First-principles data

With r2SCAN, we obtain for Si₁₉As₆H₆F₄ [P3] (remark: without LO-TO splitting) a highest phonon wavenumber at q = 0 (without LO–TO splitting) of 2230 cm⁻¹. Calculations on NbAu₆Zn [P4/mmm] with HSE06 (remark: without LO-TO splitting) yield a highest phonon wavenumber at q = 0 (without LO–TO splitting) of 160 cm⁻¹. With r2SCAN+rVV10, we obtain for RbBS₂ [R3̄c] (remark: without LO-TO splitting) a highest phonon wavenumber at q = 0 (without LO–TO splitting) of 947 cm⁻¹. Calculations on Ni5Al3 [Cmmm] (-1% biaxial strain in the (100) plane) with r2SCAN (remark: without LO-TO splitting) yield a highest phonon wavenumber at q = 0 (without LO–TO splitting) of 411 cm⁻¹.